Task: estimate the DFT-r2SCAN result for SrCdH₄F₈ [F222].
Answer: cell volume 630.4 Å³, number of formula units Z 4 and volume per atom 11.26 Å³

Task: estimate the SevenNet-l3i5+D3(BJ) (machine-learned potential) result for the hafnium tin sulfide HfSnS₄ [P2/m].
Answer: unit cell volume 132.5 Å³ and number of atoms in the cell 6

Q: What does DFT-PBE give for rutile-type RhO₂?
A: The unit cell volume (6 atoms) is 64.48 Å³.

Task: estimate the DFT-PBEsol result for PbSe2 [Pbcn].
Answer: volume of the unit cell (Z = 4) 357.9 Å³

Q: What does r2SCAN+rVV10 give for the zinc cadmium oxide ZnCdO₄ [P2₁/c]?
A: The cell volume is 130.1 Å³ and the number of atoms in the cell is 12.

Task: estimate the PET-MAD-S 1.6 (machine-learned potential) result for BaAuSn intermetallic [Cmcm].
Answer: unit cell volume 380.3 Å³ and number of formula units Z 4

Q: What does PET-OMat-S (machine-learned potential) give for the palladium nickel sulfide PdNiS₂ [Pmm2]?
A: The conventional cell volume is 140.3 Å³ and the number of formula units Z is 2.

Task: estimate the DFT-r2SCAN result for the zirconium copper phosphide ZrCu₂P₂ [P-3m1].
Answer: unit-cell volume (5 atoms) 77.00 Å³ and volume per atom 15.40 Å³

Task: estimate the EAM (force field) result for FeCo₄Cu₃ intermetallic [Pmmm].
Answer: unit cell volume 91.54 Å³, number of atoms in the cell 8 and volume per atom 11.44 Å³

Q: What does PET-MAD-S 1.6 (machine-learned potential) give for the yttrium indium gallium nitride Y₆InGaN₈ [C2/m]?
A: The volume of the unit cell (32 atoms) is 439.2 Å³.

Task: estimate the r2SCAN+rVV10 result for Mg₃GeSb₄(BF₄)₄F₁₈ [R-3].
Answer: cell volume V (hexagonal axes) 1725 Å³ and number of formula units Z 3

Task: estimate the DFT-r2SCAN result for the barium bismuth cobalt oxide Ba₂BiCoO₆ [I4/mmm].
Answer: volume of the conventional unit cell (20 atoms) 283.0 Å³

Q: What does MACE-MPA-0 (machine-learned potential) give for InAuNiSn intermetallic [P3m1]?
A: The conventional cell volume (4 atoms) is 81.42 Å³.

Q: What does DFT-r2SCAN give for the copper molybdenum oxide Cu₃Mo₂O₉ [P2₁/m]?
A: The unit cell volume is 395.9 Å³, the number of formula units Z is 2 and the volume per atom is 14.14 Å³.

Q: What does DFT-HSE06 give for the potassium lithium phosphide KLi₂P [R3m]?
A: The volume of the conventional unit cell (hexagonal axes, Z = 3) is 282.3 Å³.

Task: estimate the PET-OMat-S (machine-learned potential) result for Pt₃Pd₃Ag₃In₂Ga [Cmm2].
Answer: unit cell volume (Z = 2) 402.5 Å³

Q: What does r2SCAN+rVV10 give for Cu2CdSiTe4 [Pmn21]?
A: The cell volume V (16 atoms) is 440.8 Å³ and the volume per atom is 27.55 Å³.

Task: estimate the DFT-r2SCAN result for Hf4Ni3Zn [P4/mmm].
Answer: volume of the conventional unit cell (Z = 1) 130.0 Å³

Task: estimate the r2SCAN+rVV10 result for NaCu3ZrTe4 [P-43m].
Answer: cell volume (9 atoms) 252.5 Å³

Q: What does DFT-r2SCAN give for the potassium plutonium niobium oxide K₃PuNb₂O₉ [P-3m1]?
A: The unit cell volume (15 atoms) is 204.3 Å³.

Q: What does DFT-r2SCAN give for the rubidium neodymium plutonium oxide Rb₂NdPuO₆ [Fm-3m]?
A: The unit cell volume is 668.0 Å³, the number of formula units Z is 4 and the volume per atom is 16.70 Å³.

Task: estimate the DFT-PBEsol result for Ge₅Si [P-62m].
Answer: unit cell volume 267.0 Å³ and number of atoms in the cell 12

Q: What does DFT-r2SCAN give for Sc₆N₃SO₂ [C2/m]?
A: The volume of the unit cell is 294.6 Å³ and the number of formula units Z is 2.

Task: estimate the DFT-PBEsol result for the tin germanide SnGe [C2/m].
Answer: volume of the conventional unit cell 180.8 Å³ and number of formula units Z 4

Task: estimate the DFT-PBEsol result for the terbium ruthenium boride TbRu₂B₂ [I4/mmm].
Answer: unit cell volume (Z = 2) 138.6 Å³ and volume per atom 13.86 Å³

Q: What does PBE+D3(BJ) give for BiSbTe₃ [R3m]?
A: The cell volume V (hexagonal axes, 15 atoms) is 485.1 Å³ and the volume per atom is 32.34 Å³.

Q: What does MACE-MPA-0+D3(BJ) (machine-learned potential) give for SnLa2PbO6 [R3]?
A: The volume of the unit cell (hexagonal axes, Z = 6) is 970.1 Å³.

Q: What does DFT-r2SCAN give for the sodium tungsten oxide Na₄WO₅ [P-1]?
A: The unit-cell volume is 237.4 Å³, the number of formula units Z is 2 and the volume per atom is 11.87 Å³.

Q: What does r2SCAN+rVV10 give for the lanthanum indium bromide La₂In₂Br [P6₃/mmc]?
A: The volume of the unit cell is 304.6 Å³, the number of atoms in the cell is 10 and the volume per atom is 30.46 Å³.

Q: What does DFT-r2SCAN give for the radium palladium phosphide RaPd₂P₄ [I4/mmm]?
A: The unit cell volume is 285.5 Å³ and the number of atoms in the cell is 14.

Q: What does DFT-r2SCAN give for 15R-SiC [R3m]?
A: The conventional cell volume (hexagonal axes, Z = 15) is 319.3 Å³.

Task: estimate the r2SCAN+rVV10 result for the gallium tin bromide GaSn₂Br₅ [Pbcn].
Answer: cell volume V 953.9 Å³ and number of formula units Z 4